Simulation summary

Calculations on Na6WN4 [P6_3mc] with HSE yield a calculated direct gap E_g^dir of 2.68 eV, a calculated band gap including spin-orbit coupling of 2.68 eV and a calculated E_g^dir (with SOC) of 2.68 eV. With HSE, we obtain for Cs2RhAgH6 [P-3m1] a calculated direct gap E_g^dir of 3.72 eV and a calculated band gap including spin-orbit coupling of 3.69 eV. With HSE, we obtain for RbNi(SeO4)2 [R-3] a calculated direct gap E_g^dir of 2.33 eV. Calculations on BaMg2Sb2 [P-3m1] with GW (G₀W₀@r²SCAN) yield a calculated direct gap E_g^dir of 2.51 eV, a Z(VBM) of 0.77, a Z(CBM) of 0.78, a calculated band gap including spin-orbit coupling of 1.52 eV and a calculated E_g^dir (with SOC) of 2.32 eV. With r²SCAN, we obtain for PbGa2O4 [Ama2] a calculated direct gap E_g^dir of 4.00 eV and a calculated band gap including spin-orbit coupling of 3.79 eV. With HSE, we obtain for HfTa2ON4 [Cmcm] a calculated direct gap E_g^dir of 3.24 eV, a calculated band gap including spin-orbit coupling of 2.74 eV, a calculated density of 9.56 g/cm³ and an energy above the convex hull of competing phases of 42 meV atom⁻¹. With HSE, we obtain for NdP3O9 [C222_1] (remark: 4f levels left out) a calculated direct gap E_g^dir of 7.50 eV and a calculated band gap including spin-orbit coupling of 7.49 eV. Calculations on Tm6UO12 [R-3] with HSE (remark: 4f levels left out) yield a calculated direct gap E_g^dir of 3.77 eV, a calculated band gap including spin-orbit coupling of 3.54 eV and a calculated E_g^dir (with SOC) of 3.60 eV.